Task: estimate the SevenNet-0 (machine-learned potential) result for ordered PbZr0.5Ti0.5O3 (space group I4mm).
Answer: unit cell volume 284.7 Å³, number of atoms in the cell 20 and volume per atom 14.24 Å³

Task: estimate the r2SCAN result for FeVO4 (iron vanadium oxide) (space group P-43m).
Answer: unit cell volume 70.92 Å³ and number of atoms in the cell 6

Q: What does PBEsol give for LaYPtGe (lanthanum yttrium platinum germanide) (space group Amm2)?
A: The unit cell volume is 190.3 Å³ and the number of atoms in the cell is 8.

Task: estimate the PET-MAD-S 1.6 (machine-learned potential) result for KHgBr3 (potassium mercury bromide) (space group Pm-3m).
Answer: unit cell volume 170.4 Å³ and number of atoms in the cell 5

Task: estimate the LDA result for In2TeSe (space group R3m).
Answer: unit cell volume (hexagonal axes) 371.6 Å³, number of formula units Z 3 and volume per atom 30.96 Å³

Q: What does LDA give for the Sc-Pd-Ni compound ScPdNi4 (space group F-43m)?
A: The unit cell volume (24 atoms) is 287.2 Å³.

Task: estimate the r²SCAN+U result for K2CuMnF6 (potassium copper manganese fluoride) (space group Cmmm).
Answer: unit cell volume 276.4 Å³ and number of formula units Z 2

Q: What does r2SCAN give for AlB2-type CrB2?
A: The unit cell volume is 23.49 Å³, the number of formula units Z is 1 and the volume per atom is 7.830 Å³.

Task: estimate the r2SCAN result for LuYF6 (lutetium yttrium fluoride) (space group P-6).
Answer: unit cell volume 103.8 Å³ and number of formula units Z 1

Task: estimate the PET-OMAD-S (machine-learned potential) result for Cd6S4TeSe (space group Cm).
Answer: unit cell volume 640.2 Å³, number of atoms in the cell 24 and volume per atom 26.68 Å³

Task: estimate the r²SCAN+rVV10 result for Nb3VSe6 (niobium vanadium selenide) (space group P6322).
Answer: unit cell volume (Z = 2) 400.0 Å³

Q: What does r2SCAN give for Ti6C4Bi (space group Cmcm)?
A: The unit cell volume (44 atoms) is 561.4 Å³ and the volume per atom is 12.76 Å³.